| crystal | space group | method | result |
|---|---|---|---|
| KCdCrBr6 | P312 | r2SCAN | volume of the unit cell 294.6 Å³; number of atoms in the cell 9 |
| Y₂ZnAl | P4/mmm | SevenNet-l3i5 (machine-learned potential) | volume of the unit cell (4 atoms) 93.07 Å³ |
| Sn₂Si₃Ge₅ | C2 | r2SCAN | volume of the unit cell 478.3 Å³; number of formula units Z 2; volume per atom 23.91 Å³ |
| Ni₂VTe₂Se | P2₁/m | r2SCAN+rVV10 | volume of the unit cell 255.8 Å³; number of atoms in the cell 12 |
| CsCl-type TaMo | - | EAM (force field) | volume of the unit cell 33.45 Å³; number of formula units Z 1; volume per atom 16.72 Å³ |
| Cd₄SeO₃ | Cm | PBEsol | volume of the unit cell (16 atoms) 276.2 Å³ |
| BaCd(SO₄)₂ | P3̄ | HSE06 | volume of the unit cell (Z = 1) 180.5 Å³; volume per atom 15.04 Å³ |
| Ga₂V₂O₇ | C2/m | r2SCAN | volume of the unit cell 253.9 Å³; number of atoms in the cell 22 |
| CeCuSe₂ | P2₁/c | r2SCAN | volume of the unit cell (Z = 4) 365.4 Å³ |
| ZrSi | Cmmm | r2SCAN | volume of the unit cell 73.15 Å³; number of atoms in the cell 4 |
| Al₂Cu | P4/mmm | vdW-DF-C09 | volume of the unit cell 48.82 Å³; number of atoms in the cell 3 |
| Zr₈OsRu | P1̄ | PET-OMAD-S (machine-learned potential) | volume of the unit cell (10 atoms) 200.2 Å³ |
| Hg₄MgSe₄Te | Imm2 | MACE-MPA-0 (machine-learned potential) | volume of the unit cell 633.3 Å³; number of atoms in the cell 20 |
| Ba2TiTaO6 | Fm-3m | r2SCAN-L | volume of the unit cell (40 atoms) 533.9 Å³ |
| W₂SeS₆O₃ | Cmmm | PBEsol | volume of the unit cell 508.3 Å³; number of atoms in the cell 24 |
| Pb₂SiN₄ | Pm | PET-OMAD-S (machine-learned potential) | volume of the unit cell 200.9 Å³; number of atoms in the cell 14; volume per atom 14.35 Å³ |
| Ce₄AuCdCu₂ | Pmmm | PBE | volume of the unit cell (Z = 1) 180.8 Å³ |
| zinc blende MnN | - | SevenNet-0 (machine-learned potential) | volume of the unit cell 78.62 Å³; number of atoms in the cell 8 |
| ordered GaAs₀.₇₅P₀.₂₅ | P4̄3m | PBE | volume of the unit cell (8 atoms) 183.7 Å³ |
| Sc3TiMnP5 | R3m | r2SCAN+rVV10 | volume of the unit cell (hexagonal axes) 1541 Å³; number of atoms in the cell 90 |
| Os | P63/mmc | PBE | volume of the unit cell (2 atoms) 28.25 Å³ |
| NaCl-type LaP | - | PET-MAD-S 1.6 (machine-learned potential) | volume of the unit cell (8 atoms) 218.8 Å³ |
| Ge5C3 | P-4m2 | r2SCAN | volume of the unit cell (8 atoms) 120.0 Å³ |
| In₂AlAs₂Sb | Imm2 | PET-MAD-S 1.6 (machine-learned potential) | volume of the unit cell 343.4 Å³; number of formula units Z 2 |